HSE06 predicts that gadolinium at the yttrium position (14-fold site) in Y3CTe (space group Cmcm) (1 in 18) has a max. atomic spin moment ms of 7.023 μB.

TASK predicts that K6Cd6OCl17 (space group C2) has a max. atomic spin moment ms of 0.803 μB.

HSEsol gives Mn2NiPtS4O16 (space group C2/m) a max. atomic spin moment ms of 4.542 μB.

r2SCAN gives Ba3NiO4 (space group R-3c) (+1% biaxial strain in the (0001) plane, other dimensions held) a max. atomic spin moment ms of 1.312 μB.

rMGGAC predicts that CaMn2O5 (space group Pmmn) (+3% uniaxial strain along [001]) has a max. atomic spin moment ms of 2.750 μB.

PBEsol+SOC predicts that Zr2TiFe3 (space group R-3m) (remark: doubtful: the result may owe much to the strain of another method's geometry) has a max. atomic spin moment ms of 1.598 μB.

r2SCAN predicts that MgLa2FeO6 (space group R-3) has a max. atomic spin moment ms of 3.377 μB.

r²SCAN+rVV10 predicts that Ac2MnO2Se2 (space group P-1) has a max. atomic spin moment ms of 4.161 μB.